{"formula": "YbNi4Cd", "sg": "F-43m", "case": "(100) facet, outermost layer Cd, subsurface 2 Ni", "xc": "r²SCAN", "E_vac − EF [eV]": 4.3}